{"compound": "BaPt4Si12", "space_group": "Im-3, No. 204", "method": "r²SCAN", "conventional cell volume (Z = 2) [Å³]": 599.4}